Calculated properties

Q: What does r2SCAN+U give for Ni2NbO5 in P2/c?
A: The crystallographic density D_x is 5.68 g cm⁻³ and the ΔE vs. competing phases is 23 meV/atom.

Q: What does DFT-r2SCAN give for Ca12MgAg5 in Immm?
A: The crystallographic density D_x is 3.01 g cm⁻³, the ΔE vs. competing phases is 18 meV/atom, the cohesion energy is 2.47 eV/atom and the electronic DOS g(E_F) is 0.84 per eV per atom.

Q: What does DFT-r2SCAN give for VWNi6 in P4/mmm, no. 123?
A: The crystallographic density D_x is 10.83 g cm⁻³, the ΔE vs. competing phases is 11 meV/atom, the cohesion energy is 5.20 eV/atom and the electronic DOS g(E_F) is 0.54 per eV per atom.

Task: estimate the r2SCAN+U+rVV10 result for α-manganous sulfide.
Answer: crystallographic density D_x 4.11 g cm⁻³ and ΔE vs. competing phases -95 meV/atom
When it is measured, the density is 4.055 g/cm³ (alabandite, at STP).

Q: What does r2SCAN+rVV10 give for ScWP2 in P21/c?
A: The crystallographic density D_x is 7.24 g cm⁻³, the ΔE vs. competing phases is 95 meV/atom, the cohesion energy is 5.90 eV/atom and the electronic DOS g(E_F) is 0.23 per eV per atom.

Q: What does a learned potential give for a-Ge11As47Te16.4Se25.6 (at.%)?
A: The dens. is 4.622 g cm⁻³, the number of atoms per unit volume is 33.007 atoms/nm³ and the mean coordination number (MCN) is 2.720.

Q: What does r2SCAN+rVV10 give for Y2CuTe in Cmcm, no. 63?
A: The crystallographic density D_x is 6.08 g cm⁻³, the ΔE vs. competing phases is 45 meV/atom, the cohesion energy is 4.71 eV/atom and the electronic DOS g(E_F) is 0.45 per eV per atom.

Task: estimate the r2SCAN0 result for Ba15CuHf16O48 in I4mm, no. 107.
Answer: crystallographic density D_x 8.26 g cm⁻³ and ΔE vs. competing phases 17 meV/atom